{"compound": "Sb2Se3", "space_group": "P-3m1", "method": "r2SCAN+rVV10", "cell volume V [Å³]": 138.7, "number of atoms in the cell": 5}
{"compound": "Sc2AlCu", "space_group": "P4/mmm", "method": "MACE-MPA-0 (machine-learned potential)", "unit cell volume (4 atoms) [Å³]": 72.80}
{"compound": "NaGaSi", "space_group": "P63/mmc", "method": "DFT (r2SCAN)", "volume of the conventional unit cell (6 atoms) [Å³]": 135.4}
{"compound": "Sc3NbN4", "space_group": "R-3m", "method": "DFT (r2SCAN)", "unit cell volume (hexagonal axes) [Å³]": 529.9, "number of formula units Z": 6}
{"compound": "ordered Sn0.5Ge0.5", "space_group": "P3m1", "method": "DFT (r2SCAN)", "cell volume V [Å³]": 174.4, "number of atoms in the cell": 6}
{"compound": "Ag3AuAl4", "space_group": "P4/mmm", "method": "DFT (r2SCAN)", "volume of the unit cell (8 atoms) [Å³]": 131.3}
{"compound": "SrTiO2(TeO3)", "space_group": "P21/c", "method": "DFT (r2SCAN)", "cell volume [Å³]": 507.8, "number of atoms in the cell": 32}
{"compound": "C4H12Si", "space_group": "Pnma", "method": "r2SCAN+D3(BJ)", "unit cell volume (68 atoms) [Å³]": 624.6}
{"compound": "LaScO3", "space_group": "P3m1", "method": "MACE-MPA-0 (machine-learned potential)", "unit-cell volume (5 atoms) [Å³]": 71.30, "volume per atom [Å³]": 14.26}
{"compound": "Sr4As2O", "space_group": "I4/mmm", "method": "DFT (PBE)", "conventional cell volume [Å³]": 392.5, "number of formula units Z": 2}
{"compound": "La2YRhO6", "space_group": "P21/c", "method": "DFT (r2SCAN)", "unit-cell volume (20 atoms) [Å³]": 278.4, "volume per atom [Å³]": 13.92}
{"compound": "TiRhAgSn", "space_group": "F-43m", "method": "DFT (r2SCAN)", "unit cell volume [Å³]": 268.0, "number of formula units Z": 4}
{"compound": "Nb6PdAu", "space_group": "Pm-3", "method": "optPBE-vdW", "cell volume V (8 atoms) [Å³]": 142.5}
{"compound": "TaMo4", "space_group": "Fmmm", "method": "EAM (force field)", "unit cell volume [Å³]": 320.3, "number of formula units Z": 4}
{"compound": "Cu2ZnAl2Se5", "space_group": "Cm", "method": "MACE-MPA-0 (machine-learned potential)", "unit cell volume [Å³]": 451.0, "number of formula units Z": 2}
{"compound": "LiBeH3", "space_group": "P-1", "method": "DFT (r2SCAN)", "cell volume V (Z = 2) [Å³]": 100.1, "volume per atom [Å³]": 10.01}
{"compound": "NaTl2CuF8", "space_group": "P-1", "method": "r2SCAN+U", "cell volume (Z = 1) [Å³]": 165.5}
{"compound": "YAlO3", "space_group": "R32", "method": "DFT (PBE)", "unit cell volume (hexagonal axes, Z = 6) [Å³]": 349.1, "volume per atom [Å³]": 11.64}
{"compound": "HfVO4", "space_group": "Cmmm", "method": "DFT (PBE)", "unit cell volume (Z = 2) [Å³]": 136.6}
{"compound": "Cd3HgZn2Te6", "space_group": "P3m1", "method": "CAM-B3LYP", "unit cell volume [Å³]": 399.5, "number of formula units Z": 1}
{"compound": "fcc Hf", "method": "DFT (r2SCAN)", "unit cell volume [Å³]": 89.20, "number of atoms in the cell": 4}
{"compound": "Ga2Sn", "space_group": "P63/mmc", "method": "DFT (PBEsol)", "unit cell volume (6 atoms) [Å³]": 126.0}
{"compound": "beta-NiMn", "method": "rSCAN", "cell volume (2 atoms) [Å³]": 24.78}
{"compound": "InGaAlAs3", "space_group": "C2221", "method": "DFT (LDA)", "unit-cell volume (Z = 4) [Å³]": 573.5}
{"compound": "γ-TeO2", "method": "hybrid DFT (HSE06)", "volume of the conventional unit cell [Å³]": 197.5, "number of atoms in the cell": 12}
{"compound": "Pd5Se2", "space_group": "C2/c", "method": "DFT (PBEsol)", "unit-cell volume [Å³]": 443.5, "number of atoms in the cell": 28, "volume per atom [Å³]": 15.84}
{"compound": "In4Ga3AlN8", "space_group": "P3m1", "method": "MACE-MPA-0 (machine-learned potential)", "volume of the conventional unit cell [Å³]": 220.2, "number of formula units Z": 1}
{"compound": "SnGeO4", "space_group": "P21/c", "method": "DFT (PBE)", "conventional cell volume [Å³]": 133.4, "number of formula units Z": 2}
{"compound": "Sc2BiAlO6", "space_group": "R3", "method": "DFT (PBE)", "cell volume V (hexagonal axes, 30 atoms) [Å³]": 366.0}
{"compound": "MgCd2SeSTe", "space_group": "Cm", "method": "DFT (PBEsol)", "cell volume [Å³]": 338.4, "number of atoms in the cell": 12}
{"compound": "SiP2O7", "space_group": "P63/m", "method": "DFT (PBEsol)", "cell volume V [Å³]": 234.4, "number of formula units Z": 2}
{"compound": "La4AsTe3", "space_group": "R-3m", "method": "DFT (PBEsol)", "unit-cell volume (hexagonal axes, 24 atoms) [Å³]": 757.1}